Simulation summary

When electrons in Mg3Nb6O11 (space group P-3m1) is calculated with r2SCAN + SOC (remark: The undoped crystal's own electrons and holes change the coefficient by 10 μV/K or more up to 10¹⁹ per cm³ at 600 K and up to 10²⁰ at 900 K, and the second set's often at heavier doping and lower temperature too. Those values hang on the gap, and on giving electrons and holes the same relaxation time. r2SCAN usually makes a gap too narrow. HSE06 gives these bands a gap of 1.20 eV), the highest power factor over relaxation time (300 K) is 13 ×10¹⁰ W/(m K² s), the highest power factor over relaxation time (600 K) is 23 ×10¹⁰ W/(m K² s) and the highest power factor over relaxation time (900 K) is 26 ×10¹⁰ W/(m K² s).
When PdPt<sub>6</sub>CaSr<sub>2</sub>B<sub>2</sub> (space group P-1, #2) is calculated with r²SCAN, the lattice constant a is 5.544 Å, the lattice constant b is 5.544 Å and the lattice constant c is 8.367 Å.
We ran r2SCAN+rVV10 on CdK<sub>2</sub>Rb<sub>2</sub>As<sub>2</sub> (space group R-3m, #166) and found that its hole mass (in the ab plane) is 2.3 m_e and its hole mass (along c) is 3.8 m_e.
When MnEuNH<sub>2</sub> (space group P4/mmm, #123) is calculated with r²SCAN, the quadrupole coupling size (N) is 0.457 MHz, the highest NQR line (N) is 0.343 MHz, the field gradient Vzz (H) is 0.72 ×10²¹ V/m², the field gradient's asymmetry (H) is 0.15, the quadrupole coupling size (H) is 0.049 MHz and the highest NQR line (H) is 0.039 MHz.
When Bi<sub>2</sub>SbSe<sub>4</sub> (space group Imma, #74) is calculated with MS-PBEl (remark: doubtful: it includes the strain energy of another functional's geometry), the energy of formation is -0.20 eV/atom.
When electron transport in PbB<sub>2</sub>O<sub>3</sub>F<sub>2</sub> (space group P31m, #157) is calculated with r2SCAN + SOC, the highest power factor over relaxation time (300 K) is 15 ×10¹⁰ W/(m K² s), the highest power factor over relaxation time (600 K) is 26 ×10¹⁰ W/(m K² s) and the highest power factor over relaxation time (900 K) is 27 ×10¹⁰ W/(m K² s).
When Ta substituting for Hf (next to 2 S, 1 Se and 3 Te) in Hf3S2SeTe3 (space group Cm) (1 in 9) is calculated with HSEsol, the density of states within about 0.4 eV of the Fermi level is 0.214 states/eV per atom.
We ran GGA-PBEsol on ZnCaF<sub>5</sub> (space group C2/c, #15) and found that its bulk modulus is 72 GPa.